Computed values

SevenNet-l3i5+D3(BJ) (machine-learned potential) run on anticotunnite Rb2S finished: unit-cell volume = 415.9 Å³, number of formula units Z = 4
PBE+D3 run on InGa2Al3P6 (P31m) finished: unit-cell volume (Z = 1) = 255.6 Å³
PBEsol run on PdFeGaAl (P4mm) finished: unit-cell volume = 50.89 Å³, number of formula units Z = 1, volume per atom = 12.72 Å³
r²SCAN run on TaNb3C4 (Pm-3m, #221) finished: unit-cell volume (8 atoms) = 89.68 Å³
MACE-MPA-0 (machine-learned potential) run on InSbPAs (Pmm2, #25) finished: unit-cell volume = 93.34 Å³, number of atoms in the cell = 4, volume per atom = 23.33 Å³
SevenNet-l3i5 (machine-learned potential) run on MgB2O4 (I4/m, #87) finished: unit-cell volume (14 atoms) = 140.5 Å³, volume per atom = 10.03 Å³
HSE06 run on Lu3YO6 (R3, #146) finished: unit-cell volume (hexagonal axes, 30 atoms) = 417.0 Å³, volume per atom = 13.90 Å³
r²SCAN run on Tl2NaIrF6 (Fm-3m, #225) finished: unit-cell volume = 616.4 Å³, number of formula units Z = 4
vdW-DF-cx run on TiNb3 (Fm-3m, #225) finished: unit-cell volume (16 atoms) = 277.5 Å³, volume per atom = 17.34 Å³
PET-OMat-S (machine-learned potential) run on La4Y2C3Se3 (C2/m, #12) finished: unit-cell volume (Z = 2) = 558.4 Å³, volume per atom = 23.27 Å³
PET-OMAD-S (machine-learned potential) run on D022 TaPd3 (I4/mmm) finished: unit-cell volume = 119.3 Å³, number of atoms in the cell = 8
r2SCAN+rVV10 run on LaPS4 (Pnnm) finished: unit-cell volume = 583.9 Å³, number of formula units Z = 4